{"compound": "triclinic Na3MgHP2O8", "space_group": "P-1", "system": "mobile holes (h⁺)", "method": "r2SCAN + spin-orbit coupling", "Seebeck coefficient S at T = 600 K and doping concentration 1e+18 cm⁻³ [μV/K]": 778, "Seebeck coefficient S at T = 600 K and doping concentration 1e+19 cm⁻³ [μV/K]": 580, "Seebeck coefficient S at T = 600 K and doping concentration 1e+20 cm⁻³ [μV/K]": 382, "Seebeck coefficient S at T = 600 K and doping concentration 1e+21 cm⁻³ [μV/K]": 188}
{"compound": "rhombohedral InSbTe3", "space_group": "R3m", "method": "HSE06", "calculated energy band gap [eV]": 0.31}